Simulation summary

According to PBEsol+DMFT, tetragonal CoRbSe2 in No. 119 has a Sommerfeld coefficient γ of 10.436 mJ/(mol K²). According to PBEsol+DMFT at 600 K with a fixed double counting, hexagonal AlTa4C3 in No. 194 has a magnetic-ion character at the poorer band edge in DMFT, set to 0 if gapless or if a wide band determines the gap of 0.00 % and an electronic heat capacity coefficient by DMFT of 7.04 mJ/(mol K²).